Computed values

HSE06 gives a gallium substitutional on hafnium paired with a silicon substitutional on hafnium (GaHf–SiHf) in ordered Hf₀.₅Zr₀.₅O₂ in Pc, monoclinic (an ordered alloy) (remark: the host may rearrange around Ga_Hf–Si_Hf(+1)) a pair binding energy for (Ga(Hf)-Si(Hf))⁺¹ formed from Ga(Hf)⁰ + Si(Hf)⁺¹ (energy cost of separating the pair) of 0.44 eV.
HSE06 gives a magnesium substitutional on scandium paired with a magnesium substitutional on scandium (MgSc–MgSc) in cubic scandium oxide (remark: the host may rearrange around Mg_Sc–Mg_Sc(+1); the host may rearrange around Mg_Sc(+1)) a pair binding energy for (Mg(Sc)-Mg(Sc))⁺¹ formed from Mg(Sc)⁰ + Mg(Sc)⁺¹ (energy cost of separating the pair) of 1.15 eV.
HSE06 gives a substitutional phosphorus dopant paired with a substitutional tin dopant (PC–SnC) in cubic diamond (carbon) (remark: P_C–Sn_C(-1) may not be converged) a pair binding energy for (P(C)-Sn(C))⁻¹ formed from P(C)⁰ + Sn(C)⁰ + e⁻ (energy cost of separating the pair) of -0.88 eV.
PBE0 predicts that a nitrogen substitutional on oxygen paired with a zinc substitutional on gallium (NO–ZnGa) in monoclinic gallium oxide (remark: the host may rearrange around N_O–Zn_Ga(+4)) has a pair binding energy for (N(O)-Zn(Ga))⁺⁴ formed from N(O)⁺⁴ + Zn(Ga)⁰ (energy cost of separating the pair) of 1.44 eV.